{"compound": "InMo3Te3", "space_group": "P63/m", "method": "PET-OMAD-S (machine-learned potential)", "unit cell volume (Z = 2) [Å³]": 345.7, "volume per atom [Å³]": 24.69}
{"compound": "AlB4N2P3", "space_group": "R3m", "method": "GFN1-xTB (tight binding)", "volume of the conventional unit cell (hexagonal axes) [Å³]": 318.5, "number of atoms in the cell": 30, "volume per atom [Å³]": 10.62}
{"compound": "HgBaKSb", "space_group": "P-43m", "method": "SCAN", "unit cell volume (Z = 4) [Å³]": 576.8, "volume per atom [Å³]": 36.05}
{"compound": "Co7Mn", "space_group": "Im-3m", "method": "PET-OMat-S (machine-learned potential)", "volume of the unit cell [Å³]": 180.1, "number of formula units Z": 2}
{"compound": "Ti2N2O", "space_group": "Fmmm", "method": "GGA-PBEsol", "remark": "doubtful: it relaxed to a cell whose proportions differ from the given one's by over 8%", "cell volume V (20 atoms) [Å³]": 278.5, "volume per atom [Å³]": 13.92}
{"compound": "CeYbSe3", "space_group": "Cmcm", "method": "r²SCAN", "unit-cell volume (Z = 4) [Å³]": 524.7}
{"compound": "MgCoGe", "space_group": "P4/nmm", "method": "rev-vdW-DF2", "conventional cell volume [Å³]": 92.29, "number of formula units Z": 2, "volume per atom [Å³]": 15.38}
{"compound": "Zr3Sr2BaO9", "space_group": "P4/mmm", "method": "MACE-MPA-0 (machine-learned potential)", "cell volume (15 atoms) [Å³]": 224.9}
{"compound": "CuNiRhHf", "space_group": "Pmmm", "method": "r²SCAN+rVV10", "volume of the unit cell [Å³]": 54.62, "number of formula units Z": 1}
{"compound": "SrScInO4", "space_group": "Pmc21", "method": "r²SCAN", "cell volume [Å³]": 360.9, "number of atoms in the cell": 28}
{"compound": "Sn2CuNi3", "space_group": "P6/mmm", "method": "r²SCAN", "unit cell volume [Å³]": 95.23, "number of formula units Z": 1}
{"compound": "PbInSe2", "space_group": "P4/mmm", "method": "revPBE+D3(BJ)", "unit cell volume [Å³]": 106.5, "number of atoms in the cell": 4}
{"compound": "ZrScP2", "space_group": "R-3m", "method": "r²SCAN", "cell volume (hexagonal axes) [Å³]": 223.0, "number of formula units Z": 3}
{"compound": "YLaK2O4", "space_group": "P2/m", "method": "SevenNet-0+D3(BJ) (machine-learned potential)", "volume of the conventional unit cell (8 atoms) [Å³]": 137.8}
{"compound": "zinc-blende aluminum arsenide", "space_group": "F-43m", "method": "PET-OMAD-S+D3(BJ) (machine-learned potential)", "cell volume [Å³]": 178.0, "number of atoms in the cell": 8}
{"compound": "Cu4GdYb", "space_group": "I-4m2", "method": "MACE-MPA-0 (machine-learned potential)", "unit cell volume (12 atoms) [Å³]": 205.0}
{"compound": "Ti2PbBaO6", "space_group": "Cm", "method": "r²SCAN", "unit-cell volume [Å³]": 255.5, "number of atoms in the cell": 20, "volume per atom [Å³]": 12.77}
{"compound": "Cu2EuSi2", "space_group": "I4/mmm", "method": "r²SCAN", "unit cell volume (10 atoms) [Å³]": 164.2}
{"compound": "ZrMg4N4", "space_group": "P-43m", "method": "GGA-PBE", "volume of the unit cell [Å³]": 120.7, "number of formula units Z": 1}
{"compound": "Ni12TaTi3", "space_group": "P4/mmm", "method": "r²SCAN", "unit-cell volume (Z = 1) [Å³]": 185.4, "volume per atom [Å³]": 11.59}
{"compound": "CSi5N8", "space_group": "F-43m", "method": "GGA-PBEsol", "unit cell volume [Å³]": 433.8, "number of atoms in the cell": 56, "volume per atom [Å³]": 7.746}
{"compound": "fcc nickel", "method": "revTPSS", "unit-cell volume [Å³]": 41.40, "number of atoms in the cell": 4}
{"compound": "Ba2SeS", "space_group": "P4/mmm", "method": "PET-OMAD-S (machine-learned potential)", "volume of the unit cell [Å³]": 134.6, "number of atoms in the cell": 4}
{"compound": "Hg6TeS2Se3", "space_group": "C2", "method": "GGA-PBEsol", "volume of the unit cell [Å³]": 687.2, "number of atoms in the cell": 24}